BaCaCdAsBi (Cmc21)
functional: DFT (PBEsol)
remark: doubtful: the gap is so narrow that the bands may be inverted
directional harmonic mean hole mass ⟨1/mh*⟩⁻¹: 0.086 m₀

andalusite (Al2SiO5)
functional: DFT (r2SCAN)
per cent change in a-axis length for a unit-cell volume change of 1 per cent: 0.47
relative change in lattice constant b (%) for a volume expansion of 1%: 0.32
axial strain εc (%) at a volume strain of 1%: 0.21

Ba6Sr2RhPd (Fm-3m)
functional: DFT (r2SCAN)
Ba–Rh nearest-neighbor distance: 3.10 Å
Ba–Pd nearest-neighbor distance: 3.22 Å
Ba–Sr nearest-neighbor distance: 4.47 Å

lithium metasilicate (Li2SiO3) (Cmc21)
functional: DFT (r2SCAN)
remark: signs depend on the cell's orientation
Pockels tensor component r33 (electronic part): 0.39 pm/V
Pockels tensor component r42 (electronic part): -0.08 pm/V
Pockels tensor component r23 (electronic part): -0.08 pm/V
Pockels tensor component r51 (electronic part): 0.05 pm/V
Pockels tensor component r13 (electronic part): 0.05 pm/V

Na2CrSnBr6 (P1)
functional: r²SCAN+U+rVV10
me* (7° from [100]): 1.8 m₀
effective electron mass at 23° to the [1−10] direction: 16 m₀

Zr2NbSe6 (C2/m), sheet, 1 layer
functional: rVV10
cleaving energy: 0.38 J m-2

film of trivanadium silicide (100) [Pm-3n] on barium trisulfide (001) [P-421m]
functional: r²SCAN+rVV10
remark: this method failed a lab check: work of separation
work per unit area to separate the interface into two free surfaces: 3.67 J m-2

GdCr2Si2 (I4/mmm)
functional: DFT (r2SCAN)
local magnetic moment on Gd: 7.08 Bohr magnetons

Rb2LiGaF6 (R-3m)
functional: DFT (r2SCAN)
Bader volume averaged over Rb sites: 22.7 Å³
Bader volume averaged over Li sites: 3.2 Å³
Bader volume averaged over Ga sites: 6.4 Å³
Bader volume averaged over F sites: 14.1 Å³

Rb2SiAs2 (Ibam), p-type conduction
functional: HSE06 with spin–orbit coupling
Seebeck coefficient S at T = 900 K and doping concentration 1e+18 cm⁻³: 669 uV/K
Seebeck coefficient S at T = 900 K and doping concentration 1e+19 cm⁻³: 471 uV/K
Seebeck coefficient S at T = 900 K and doping concentration 1e+20 cm⁻³: 277 uV/K
Seebeck coefficient S at T = 900 K and doping concentration 1e+21 cm⁻³: 102 uV/K

Bi2MnGaO6 (P1)
functional: r²SCAN+U
stiffness matrix element C24: -25.4 GPa
stiffness matrix element C25: 2.5 GPa
stiffness matrix element C26: 14.1 GPa
stiffness matrix element C34: -25.5 GPa
stiffness matrix element C35: -0.8 GPa
stiffness matrix element C36: 4.6 GPa

Sr3Ni2Rh7 (R-3m)
functional: DFT (r2SCAN)
DOS at the Fermi level: 0.84 per eV per atom

La4YSe5 (I4/m)
functional: r²SCAN+rVV10
lanthanum electric field gradient (Vzz): 1.70 ×10²¹ V/m²
(Vxx − Vyy)/Vzz at the La site: 0.42
magnitude of the La quadrupole coupling constant: 8.47 MHz
La NQR frequency ν_NQR (highest line): 1.78 MHz
yttrium electric field gradient (Vzz): 3.98 ×10²¹ V/m²
(Vxx − Vyy)/Vzz at the Y site: 0.00

PtSnS2Te2 (P3m1)
functional: DFT (LDA)
remark: doubtful: it relaxed to a cell whose proportions differ from the given one's by over 8%
ΔHf: -0.40 eV atom⁻¹

Fr2CrAs2 (Ibam)
functional: r²SCAN+rVV10
worst-axis ρ0λ: 206 ×10⁻¹⁶ Ω m²
current spin polarization: 100 %

ordered Sn0.3125Ge0.3125Si0.375 (P3m1)
functional: r²SCAN+D3(BJ)
calculated E_gap (HOMO-LUMO): 0.000 eV

AlVO2(BO3) (Cmc21)
functional: r²SCAN+U
highest magnetic moment on any atom: 0.77 Bohr magnetons
magnetization: 0.00 T
FM stabilisation energy against the most favourable competing order: -2 meV per magnetic atom

Ba2CaPt4Bi3 (P-4m2)
functional: r²SCAN+rVV10
L*: 74
CIELAB red-green coordinate a*: 3
b* (CIELAB color): 6
CIE 1976 a,b chroma: 7

Zn2SnSe4 (I-4)
functional: rVV10
CBM effective mass: 0.08 m₀

K2UOSe3 (Immm)
functional: r²SCAN+rVV10
V/N: 27.7 Å³ per atom

Ga3Al5N7As (R3m)
functional: DFT (PBEsol)
V/N: 11.9 Å³ per atom

Ba2NiFe10Sn2O22 (P-3m1)
functional: r²SCAN+U
bulk modulus: 147 GPa

AlMoO3 (P21/m), at a temperature of 300 K
functional: r²SCAN+U
phonon thermal conductivity in the a direction inside one 100 nm grain: 11 W/mK
single-grain lattice thermal conductivity κl (b axis, 100 nm grain): 24 W/mK
lattice thermal conductivity κL of an individual 100 nm crystallite along the c axis: 6.4 W/mK

B3N2P (Imm2), +2.4% biaxial strain in the (100) plane
functional: GFN1-xTB (tight binding)
lowest zone-centre optic mode frequency (negative when imaginary): 350.0 cm^-1

YPd6Sb (P4/mmm)
functional: DFT (r2SCAN)
D(E) averaged from about 0.2 eV below to about 0.2 eV above EF: 0.427 states/eV per atom

wurtz-stannite Ag2CdSiS4
functional: DFT (r2SCAN)
remark: signs depend on the cell's orientation
piezoelectric tensor component e15: -0.19 C m⁻²
piezoelectric tensor component e24: -0.23 C m⁻²
piezoelectric tensor component e31: -0.17 C m⁻²
piezoelectric tensor component e32: -0.25 C m⁻²
piezoelectric tensor component e33: 0.47 C m⁻²

YAgS2 (Pnma)
functional: DFT (r2SCAN)
CBM effective mass: 0.57 m₀

Ti3Zn2In2 (Cmmm)
functional: DFT (r2SCAN)
remark: metallic, and in good metals electrons carry most of the heat
bulk-to-shear modulus ratio: 1.53
longitudinal wave velocity: 5.29 km/s
transverse wave speed cT: 3.13 km/s
mean sound speed: 3.46 km/s
Debye temperature: 398 K
κph,min: 0.96 W/mK

Ta4Nb3W (Pmna)
functional: DFT (r2SCAN)
L*: 75
CIELAB red-green coordinate a*: 1
b* (CIELAB color): -2
CIE 1976 a,b chroma: 2

C14H24CuN2O10S4 (P-1)
functional: r²SCAN+rVV10
local magnetic moment on N: 0.05 Bohr magnetons
local magnetic moment on Cu: 0.67 Bohr magnetons

Sr2GeO4 (Fddd), interstitial O, in the growth that favours it most
functional: r²SCAN with HSE06 band edges
energy of formation for net charge +2 with the electron chemical potential at the VBM: 1.15 eV
energy of formation for net charge +1 with the electron chemical potential at the VBM: 1.18 eV
energy of formation for net charge 0 with the electron chemical potential at the VBM: 2.17 eV
energy of formation for net charge -1 with the electron chemical potential at the VBM: 4.86 eV
energy of formation for net charge -2 with the electron chemical potential at the VBM: 8.73 eV

In3PS3 (Pmn21)
functional: r²SCAN+rVV10
electron effective mass along a: 0.18 m₀
c-axis electron effective mass: 0.19 m₀
electron effective mass along the b axis: 0.22 m₀